Calculated properties

AlAu4Sr (Cmcm, No. 63); r2SCAN meta-GGA; free-carrier plasma energy without interband screening: 5.00 eV; lowest of the three principal unscreened plasma energies: 4.00 eV; plasmonic figure of merit −ε′/ε″ at 633 nm: 1.2; solar absorptance of an opaque sample: 24 %; luminous transmittance T_lum for a 10 nm thin film: 29 %; spectral width of the hyperbolic regime: 0.00 eV
CrZnF6 (R-3, No. 148), uniaxial strain ∥ [0001]: +2.4%; r2SCAN meta-GGA (remark: without LO-TO splitting); highest phonon wavenumber at q = 0 (without LO–TO splitting): 639 cm⁻¹
Sb3Ga2P2As3 (Cm, No. 8); DFT (PBEsol); average Sb-site bond length (4 nearest neighbors): 2.794 Å
Zn3Ti2Sc3 (Immm, No. 71); r2SCAN meta-GGA; formation energy from the elements: -0.25 eV/atom
CaTiF5 (P21/c); r²SCAN+U; calculated direct band gap: 2.01 eV
In/InAlP2 (110) Schottky contact; r2SCAN meta-GGA; specific interface energy γi: 0.41 J m-2
C (100) [Fd-3m] covered by As2Te3 (001) [C2/m]; r²SCAN+rVV10; minimum interfacial distance: 1.82 Å
Fe2KSe3 (Cmcm, No. 63); r2SCAN meta-GGA; magnetic moment per atom: 0.00 μB/atom
MgGeO3 (Pbca), Sb on Ge's site, site 8c at 0.04 0.73 0.65; HSE06 hybrid DFT; transition level ε(+/0) measured from the VBM: 3.53 eV; transition level ε(+/0) measured down from the CBM: 1.46 eV; transition level ε(0/-) measured from the VBM: 3.86 eV; transition level ε(0/-) measured down from the CBM: 1.14 eV
ZnMgNa2STe2 (Cm, No. 8); DFT (PBEsol); εs: 14.0
W3Ta4Ti2 (P-3m1, No. 164); r2SCAN meta-GGA; cell volume per atom: 16.9 Å³/atom
La4Au3Al (Pmm2); r2SCAN meta-GGA; formation energy from the elements: -0.74 eV/atom